Ge<sub>2</sub>SiO<sub>6</sub> (space group C2/c) was studied in r²SCAN, where its electrons per atom (filled shells, O 2p) equals 5.1 and its band centre from the valence band top (filled shells, O 2p) equals -2.29 eV.
YbAuSi (ytterbium gold silicide) (space group Imm2) was studied in r²SCAN, where its electrons per atom (filled shells, Yb 5d) equals 2.0, its band centre from the Fermi level (filled shells, Yb 5d) equals -4.16 eV, its electrons per atom (filled shells, Yb 4f) equals 13.7, its band centre from the Fermi level (filled shells, Yb 4f) equals -0.38 eV, its electrons per atom (filled shells, Au 5d) equals 9.5 and its band centre from the Fermi level (filled shells, Au 5d) equals -5.69 eV.
AgPd<sub>2</sub>S<sub>3</sub> (silver palladium sulfide) (space group P-3m1) was studied in r²SCAN, where its electrons per atom (filled shells, Ag 4d) equals 9.9, its band centre from the valence band top (filled shells, Ag 4d) equals -3.26 eV, its electrons per atom (filled shells, Pd 4d) equals 8.8, its band centre from the valence band top (filled shells, Pd 4d) equals -3.03 eV, its electrons per atom (filled shells, S 3p) equals 4.5 and its band centre from the valence band top (filled shells, S 3p) equals -3.07 eV.
BiMnSe2 (space group R-3m) was studied in r²SCAN+rVV10, where its electrons per atom (filled shells, Se 4p) equals 4.7 and its band centre from the Fermi level (filled shells, Se 4p) equals -3.41 eV.
Within r²SCAN, Rb2CdP2O7 (space group P21/c) is found to have an electrons per atom (filled shells, Rb 4p) of 6.0, a band centre from the valence band top (filled shells, Rb 4p) of -8.53 eV, an electrons per atom (filled shells, Cd 4d) of 9.9, a band centre from the valence band top (filled shells, Cd 4d) of -5.99 eV, an electrons per atom (filled shells, P 3p) of 1.1 and a band centre from the valence band top (filled shells, P 3p) of -4.82 eV.
Mn9Al2Si8O24(OH)8 (space group P-1) was studied in r²SCAN+U, where its electrons per atom (filled shells, Mn 3d) equals 5.2, its band centre from the valence band top (filled shells, Mn 3d) equals -2.39 eV, its electrons per atom (filled shells, Al 3p) equals 0.7, its band centre from the valence band top (filled shells, Al 3p) equals -5.99 eV, its electrons per atom (filled shells, H 1s) equals 0.3 and its band centre from the valence band top (filled shells, H 1s) equals -7.60 eV.
Within r²SCAN+rVV10, PbSe (lead selenide) (space group P6<sub>3</sub>mc) is found to have an electrons per atom (filled shells, Pb 6s) of 1.9, a band centre from the valence band top (filled shells, Pb 6s) of -7.85 eV, an electrons per atom (filled shells, Pb 6p) of 1.6, an electrons per atom (filled shells, Se 4p) of 4.6 and a band centre from the valence band top (filled shells, Se 4p) of -2.67 eV.
Within r²SCAN, ScRhGe (scandium rhodium germanide) (space group P-62m) is found to have an electrons per atom (filled shells, Ge 4p) of 3.1 and a band centre from the Fermi level (filled shells, Ge 4p) of -3.19 eV.
Within r²SCAN+U, MgMnAu2O6 (space group C2/c) is found to have an electrons per atom (filled shells, Mn 3d) of 4.8, a band centre from the valence band top (filled shells, Mn 3d) of -3.89 eV, an electrons per atom (filled shells, Au 5d) of 8.8, a band centre from the valence band top (filled shells, Au 5d) of -3.94 eV, an electrons per atom (filled shells, O 2p) of 5.0 and a band centre from the valence band top (filled shells, O 2p) of -3.37 eV.
Zn<sub>3</sub>TeSe<sub>2</sub> (space group Cc) was studied in r²SCAN+rVV10, where its electrons per atom (filled shells, Zn 3d) equals 10, its band centre from the valence band top (filled shells, Zn 3d) equals -6.68 eV, its electrons per atom (filled shells, Te 5s) equals 1.9, its band centre from the valence band top (filled shells, Te 5s) equals -10.99 eV, its electrons per atom (filled shells, Te 5p) equals 5.1 and its band centre from the valence band top (filled shells, Te 5p) equals -2.19 eV.
TlPb<sub>2</sub>InCl<sub>8</sub> (thallium lead indium chloride) (space group P2/m) was studied in r²SCAN+rVV10, where its electrons per atom (filled shells, In 5s) equals 0.8, its band centre from the valence band top (filled shells, In 5s) equals -6.91 eV, its electrons per atom (filled shells, In 5p) equals 1.4, its electrons per atom (filled shells, Cl 3p) equals 5.4 and its band centre from the valence band top (filled shells, Cl 3p) equals -2.12 eV.
LaN (lanthanum nitride) (space group Pmmn) was studied in r²SCAN, where its electrons per atom (filled shells, La 5d) equals 1.5, its band centre from the valence band top (filled shells, La 5d) equals -1.65 eV, its electrons per atom (filled shells, La 4f) equals 0.2, its band centre from the valence band top (filled shells, La 4f) equals -1.21 eV, its electrons per atom (filled shells, N 2p) equals 4.0 and its band centre from the valence band top (filled shells, N 2p) equals -1.32 eV.
K3Y2ScO6 (space group C2/m) was studied in r²SCAN, where its electrons per atom (filled shells, O 2p) equals 5.1 and its band centre from the valence band top (filled shells, O 2p) equals -1.14 eV.
Within r²SCAN, the Y-Rh-Pt compound Y<sub>5</sub>Rh<sub>2</sub>Pt<sub>2</sub> (space group Cmce) is found to have an electrons per atom (filled shells, Y 4d) of 1.9, a band centre from the Fermi level (filled shells, Y 4d) of -2.52 eV, an electrons per atom (filled shells, Rh 4d) of 8.5, a band centre from the Fermi level (filled shells, Rh 4d) of -2.43 eV, an electrons per atom (filled shells, Pt 5d) of 9.0 and a band centre from the Fermi level (filled shells, Pt 5d) of -3.55 eV.
Within r²SCAN+U, Yb<sub>2</sub>CoOsO<sub>6</sub> (ytterbium cobalt osmium oxide) (space group P-1) is found to have an electrons per atom (filled shells, Yb 5d) of 1.0, a band centre from the Fermi level (filled shells, Yb 5d) of -5.49 eV, an electrons per atom (filled shells, Yb 4f) of 13.5, a band centre from the Fermi level (filled shells, Yb 4f) of -1.16 eV, an electrons per atom (filled shells, Co 3d) of 7.2 and a band centre from the Fermi level (filled shells, Co 3d) of -4.18 eV.
Sc<sub>2</sub>CoIr<sub>5</sub>B<sub>2</sub> (scandium cobalt iridium boride) (space group P4/mbm) was studied in r²SCAN, where its electrons per atom (filled shells, Sc 3d) equals 1.8, its band centre from the Fermi level (filled shells, Sc 3d) equals -3.16 eV, its electrons per atom (filled shells, Co 3d) equals 7.5, its band centre from the Fermi level (filled shells, Co 3d) equals -3.13 eV, its electrons per atom (filled shells, Ir 5d) equals 7.9 and its band centre from the Fermi level (filled shells, Ir 5d) equals -3.66 eV.
Within r²SCAN+U, SrLaMnNbO6 (space group Pc) is found to have an electrons per atom (filled shells, Nb 4d) of 2.5, a band centre from the valence band top (filled shells, Nb 4d) of -4.86 eV, an electrons per atom (filled shells, O 2p) of 5.0 and a band centre from the valence band top (filled shells, O 2p) of -3.38 eV.
Within r²SCAN, Cr<sub>2</sub>FeC<sub>2</sub> (chromium iron carbide) (space group Cmcm) is found to have an electrons per atom (filled shells, Cr 3d) of 5.1, a band centre from the Fermi level (filled shells, Cr 3d) of -2.81 eV, an electrons per atom (filled shells, Fe 3d) of 6.6, a band centre from the Fermi level (filled shells, Fe 3d) of -3.03 eV, an electrons per atom (filled shells, C 2p) of 3.3 and a band centre from the Fermi level (filled shells, C 2p) of -5.16 eV.
CmPSe<sub>4</sub> (space group P-1) was studied in r²SCAN+rVV10, where its electrons per atom (filled shells, Cm 6d) equals 1.8, its electrons per atom (filled shells, Cm 5f) equals 7.1, its band centre from the valence band top (filled shells, Cm 5f) equals -2.83 eV, its electrons per atom (filled shells, P 3p) equals 2.9, its electrons per atom (filled shells, Se 4p) equals 4.4 and its band centre from the valence band top (filled shells, Se 4p) equals -2.22 eV.
TaNb<sub>3</sub>Te<sub>8</sub> (tantalum niobium telluride) (space group P-6m2) was studied in r²SCAN+rVV10, where its electrons per atom (filled shells, Te 5p) equals 4.2 and its band centre from the Fermi level (filled shells, Te 5p) equals -2.83 eV.
HgCd<sub>7</sub>Te<sub>8</sub> (mercury cadmium telluride) (space group F-43m) was studied in r²SCAN+rVV10, where its electrons per atom (filled shells, Te 5p) equals 5.1 and its band centre from the valence band top (filled shells, Te 5p) equals -2.05 eV.
Gd(HF)(BF4)2F (space group P21/m) was studied in r²SCAN, where its electrons per atom (filled shells, Gd 5d) equals 0.9, its band centre from the valence band top (filled shells, Gd 5d) equals -2.87 eV, its electrons per atom (filled shells, Gd 4f) equals 7.0, its band centre from the valence band top (filled shells, Gd 4f) equals -1.01 eV, its electrons per atom (filled shells, B 2p) equals 0.8 and its band centre from the valence band top (filled shells, B 2p) equals -4.61 eV.
Ba<sub>2</sub>Cu<sub>3</sub>O<sub>2</sub>Se<sub>2</sub> (space group I4/mmm) was studied in r²SCAN, where its electrons per atom (filled shells, Se 4p) equals 5.1 and its band centre from the Fermi level (filled shells, Se 4p) equals -3.41 eV.
tetragonal Cu₂LaNdO₂Te₂ (space group P4mm, no. 99) was studied in r²SCAN, where its electrons per atom (filled shells, La 5d) equals 1.4, its band centre from the valence band top (filled shells, La 5d) equals -4.41 eV, its electrons per atom (filled shells, La 4f) equals 0.2, its band centre from the valence band top (filled shells, La 4f) equals -3.37 eV, its electrons per atom (filled shells, Nd 5d) equals 1.4 and its band centre from the valence band top (filled shells, Nd 5d) equals -4.40 eV.
the Mg-Au-Zn compound MgAu<sub>12</sub>Zn<sub>6</sub> (space group R-3) was studied in r²SCAN, where its electrons per atom (filled shells, Au 5d) equals 9.8, its band centre from the Fermi level (filled shells, Au 5d) equals -4.87 eV, its electrons per atom (filled shells, Zn 3d) equals 10 and its band centre from the Fermi level (filled shells, Zn 3d) equals -7.81 eV.
Within r²SCAN, the Sc-Mg-Sn compound Sc<sub>4</sub>Mg<sub>3</sub>Sn (space group R-3m) is found to have an electrons per atom (filled shells, Sc 3d) of 2.1, a band centre from the Fermi level (filled shells, Sc 3d) of -1.15 eV, an electrons per atom (filled shells, Sn 5s) of 1.5, a band centre from the Fermi level (filled shells, Sn 5s) of -7.95 eV, an electrons per atom (filled shells, Sn 5p) of 3.6 and a band centre from the Fermi level (filled shells, Sn 5p) of -2.77 eV.
Within r²SCAN, LaSF (space group Pnma) is found to have an electrons per atom (filled shells, F 2p) of 5.5 and a band centre from the valence band top (filled shells, F 2p) of -4.65 eV.
Within r²SCAN, the Ba-Ir-Au compound Ba<sub>7</sub>IrAu<sub>3</sub> (space group Cm) is found to have an electrons per atom (filled shells, Ba 5p) of 6.0, a band centre from the Fermi level (filled shells, Ba 5p) of -14.36 eV, an electrons per atom (filled shells, Ir 5d) of 8.8, a band centre from the Fermi level (filled shells, Ir 5d) of -2.01 eV, an electrons per atom (filled shells, Au 5d) of 9.9 and a band centre from the Fermi level (filled shells, Au 5d) of -4.60 eV.
Within r²SCAN, the Sr-La-Au compound SrLaAu<sub>3</sub> (space group Cmcm) is found to have an electrons per atom (filled shells, La 5d) of 2.2, a band centre from the Fermi level (filled shells, La 5d) of -2.60 eV, an electrons per atom (filled shells, La 4f) of 0.2, a band centre from the Fermi level (filled shells, La 4f) of -2.62 eV, an electrons per atom (filled shells, Au 5d) of 9.7 and a band centre from the Fermi level (filled shells, Au 5d) of -4.76 eV.
Within r²SCAN, the Ba-Ga-Sn compound BaGa<sub>3</sub>Sn (space group I4mm) is found to have an electrons per atom (filled shells, Ba 5p) of 5.9, a band centre from the Fermi level (filled shells, Ba 5p) of -14.24 eV, an electrons per atom (filled shells, Ga 4s) of 1.2, a band centre from the Fermi level (filled shells, Ga 4s) of -6.33 eV, an electrons per atom (filled shells, Ga 4p) of 2.2 and a band centre from the Fermi level (filled shells, Ga 4p) of -3.49 eV.
AuGaSi (gold gallium silicide) (space group C2/m) was studied in r²SCAN, where its electrons per atom (filled shells, Au 5d) equals 9.5, its band centre from the Fermi level (filled shells, Au 5d) equals -5.70 eV, its electrons per atom (filled shells, Ga 4s) equals 1.3, its band centre from the Fermi level (filled shells, Ga 4s) equals -6.09 eV, its electrons per atom (filled shells, Ga 4p) equals 2.1 and its band centre from the Fermi level (filled shells, Ga 4p) equals -4.21 eV.
melilite-type Sr<sub>2</sub>CuSi<sub>2</sub>O<sub>7</sub> was studied in r²SCAN, where its electrons per atom (filled shells, Cu 3d) equals 9.2, its band centre from the valence band top (filled shells, Cu 3d) equals -1.67 eV, its electrons per atom (filled shells, Si 3p) equals 0.9, its band centre from the valence band top (filled shells, Si 3p) equals -4.74 eV, its electrons per atom (filled shells, O 2p) equals 5.2 and its band centre from the valence band top (filled shells, O 2p) equals -3.26 eV.